1. Sn8Ge7WF48 (Fmmm): r2SCAN0 volume of the unit cell (Z = 4) 4672 Å³
2. Au3GaBi2 (I4/mmm): HSE12s cell volume V 287.4 Å³, number of atoms in the cell 12, volume per atom 23.95 Å³
3. Hg4MgS5 (R3m): DFT-PBEsol volume of the conventional unit cell (hexagonal axes) 743.3 Å³, number of formula units Z 3
4. α-P3N5 (C2/c): DFT-r2SCAN unit-cell volume (32 atoms) 391.6 Å³
5. Ca2Ni12Si7 (P-6): DFT-r2SCAN cell volume 264.6 Å³, number of atoms in the cell 21
6. Nb2V3W3 (Cmmm): r2SCAN+SOC cell volume V 247.0 Å³, number of formula units Z 2, volume per atom 15.44 Å³
7. Ni3Cu3Al2 (R-3m): DFT-PBE unit-cell volume (hexagonal axes) 287.0 Å³, number of formula units Z 3
8. PtIrSi2 (P2_1/m): DFT-PBE cell volume V 119.4 Å³, number of atoms in the cell 8
9. Ag5In2Sn (I4/mmm): DFT-r2SCAN volume of the unit cell 316.6 Å³, number of atoms in the cell 16
10. Li5Ni3As4O16 (Pm): PBE+U unit cell volume (Z = 1) 306.6 Å³, volume per atom 10.95 Å³
11. Ge2NCl (Pmn21): rev-vdW-DF2 unit cell volume 142.3 Å³, number of formula units Z 2
12. CuAlS2 (C2): PBE0 cell volume V 342.3 Å³, number of formula units Z 4
13. La2YSc (Pmmm): DFT-r2SCAN volume of the unit cell 131.5 Å³, number of atoms in the cell 4
14. Ti2Li (I4/mmm): DFT-r2SCAN cell volume (Z = 2) 111.0 Å³
15. Cu2PdGeO5 (P2/m): DFT-r2SCAN conventional cell volume 191.0 Å³, number of atoms in the cell 18
16. BaAl2O4 (C2): DFT-PBEsol cell volume (28 atoms) 413.5 Å³, volume per atom 14.77 Å³
17. Sn4Sb (P-3m1): DFT-r2SCAN unit-cell volume (Z = 2) 347.6 Å³
18. Ne (Im-3m): r2SCAN+D3(BJ) (remark: doubtful: two programs disagree under rVV10) conventional cell volume (2 atoms) 35.34 Å³
19. LaAlBr6 (P4_122): DFT-r2SCAN volume of the conventional unit cell (Z = 4) 1558 Å³
20. Ti3Re (Fm-3m): DFT-r2SCAN conventional cell volume (Z = 4) 255.5 Å³
21. TiNb3 (Immm): DFT-HSE06 conventional cell volume (Z = 2) 141.0 Å³
22. La4N2Se3 (C2/c): DFT-PBEsol cell volume (Z = 4) 882.6 Å³
23. SnGe2Te3 (P2_1/m): rev-vdW-DF2 volume of the unit cell (12 atoms) 360.3 Å³, volume per atom 30.02 Å³
24. K2Mo2O7 (P-1): r2SCAN+D3 cell volume (Z = 2) 342.5 Å³